Computed values

1. tetragonal manganese niobium molybdenum oxide MnNbMoO$_6$ [#102]: r²SCAN+U band-gap shift per unit pressure -37.8 meV/GPa, theoretical band gap volume deformation potential 6.83 eV, theoretical dE_g^dir/d ln V 6.60 eV, slope of ln(magnetic moment) vs. ln(volume) 0.16, K 181 GPa
2. tetragonal Pt$_2$BaGeSi [#129]: r²SCAN volume 20 A^3/atom
3. trigonal potassium thallium zirconium fluoride KTlZrF$_6$ [#163]: r²SCAN electron effective mass 0.97 m₀
4. CeLa2Se6Tl3 [C2/m, #12]: r²SCAN+rVV10 theoretical smallest direct gap 1.00 eV, theoretical SOC-corrected band gap 0.94 eV
5. orthorhombic nickel aluminum boride Ni$_3$Al$_2$B$_2$ [#65]: r²SCAN formation enthalpy -0.4 eV per atom
6. rhombohedral HfGaScMgO$_6$ [#146], nonmagnetic calculation: r²SCAN theoretical smallest direct gap 5.27 eV
7. rhombohedral intermetallic LaMgAg$_4$Zn$_2$ [#166]: r²SCAN formation enthalpy -0.2 eV per atom
8. monoclinic Mn$_2$TlSbCl$_8$ [#12]: r²SCAN+U+rVV10 minimum Mn–Cl interatomic distance 2.28 angstrom, minimum Sb–Cl interatomic distance 2.68 angstrom, minimum Tl–Cl interatomic distance 2.99 angstrom
9. BaMg2AuIn [I4mm]: r²SCAN principal component of the electric field gradient at the barium site 6.58 ×10²¹ V/m², EFG asymmetry (Ba) 0.00, magnitude of e²qQ/h at the Ba site 37.5 MHz, max. NQR freq. (Ba) 18.8 MHz, principal component of the electric field gradient at the magnesium site 0.30 ×10²¹ V/m², EFG asymmetry (Mg) 0.05
10. tetragonal gadolinium copper manganese germanide GdCuMnGe$_2$ [#119]: PET-OMat-S (machine-learned potential) lowest zone-center optical phonon frequency (negative if imaginary) 88.67 cm⁻¹
11. CuFe(NO)(CN)5 [I4mm]: r²SCAN+rVV10 magnetic moment 0.0 μB/atom
12. BaUO3 [Imma]: r²SCAN+U shifted to the HSE06 gap theoretical excess of the optical onset over the energy gap 0.36 eV, absorption threshold for vertical transitions at α = 10 μm⁻¹ 4.29 eV, absorption coefficient at 589 nm from direct transitions 0.00 per μm, ideal solar conversion efficiency of a 0.5 micron thick PV cell without phonon-assisted absorption 3.5 %
13. rhombohedral intermetallic Ca$_3$Pd$_4$ [#148]: r²SCAN modulus of elasticity in shear 10.3 GPa, Young's modulus (Y) 29.3 GPa, transverse contraction ratio 0.42, volumetric mass density 6.28 g/cm³, K 56.5 GPa, A^U 2.6
14. cubic Sc$_4$SbAs$_3$ [#221]: GGA-PBEsol formation enthalpy -1.3 eV per atom
15. amorphous Si82Y13Sc5 oxynitride with 38% N: HSE (remark: a learned potential made the glass) theoretical bandgap with tail states 4.388 eV
16. (010)-oriented orthorhombic intermetallic LaCoNi$_4$ surface [#65], slab: large: r²SCAN E$_{ad}$ of C using r²SCAN 1.29 eV